First-principles data

When Bi8Ni6Sc6Y3CaK3Se3 [P3m1] is calculated with DFT-r2SCAN, the unit cell volume (30 atoms) is 797.1 Å³. When In2AcYLa4 [I4/mmm] is calculated with DFT-PBEsol, the unit cell volume is 497.1 Å³, the number of formula units Z is 2 and the volume per atom is 31.07 Å³. When ordered Cd0.15Zn0.85O [P-4] is calculated with DFT-HSE06, the volume of the conventional unit cell (40 atoms) is 499.6 Å³. When Al2S2Te [I41md] is calculated with DFT-r2SCAN (remark: doubtful: two programs disagree under PBEsol), the unit cell volume (20 atoms) is 515.3 Å³ and the volume per atom is 25.77 Å³. When Ta2CS [R-3m] is calculated with DFT-PBEsol, the unit cell volume (hexagonal axes, 12 atoms) is 161.7 Å³ and the volume per atom is 13.47 Å³. We ran DFT-HSE06 on Au4Ti [Pnma] and found that its unit cell volume (20 atoms) is 338.4 Å³. When Ga2Ni4YLa [P-6m2] is calculated with SevenNet-0 (machine-learned potential), the cell volume V (Z = 1) is 139.4 Å³. When CoB [Cmcm] is calculated with DFT-PBEsol, the cell volume V (Z = 4) is 60.66 Å³. When AlCu [P-1] is calculated with DFT-r2SCAN, the volume of the conventional unit cell (Z = 5) is 136.7 Å³. We ran GFN1-xTB (tight binding) on MoV3C4 [P4/mmm] and found that its volume of the unit cell is 71.74 Å³ and its number of atoms in the cell is 8. We ran PET-OMat-S+D3(BJ) (machine-learned potential) on Mn2Mg5Se3Te4 [R3m] and found that its volume of the unit cell (hexagonal axes) is 1225 Å³ and its number of atoms in the cell is 42. When BeHg4Se5 [I-4] is calculated with HSE06+D3, the unit cell volume (20 atoms) is 503.2 Å³ and the volume per atom is 25.16 Å³.